Calculations on F on O's site next to N on O's site in alpha-Al2O3 (R-3c) with HSE06 (remark: F_O–N_O(+4) may not be converged; the host may rearrange around F_O–N_O(+4); shallow levels aren't counted) yield a most positive stable charge state of 4 e.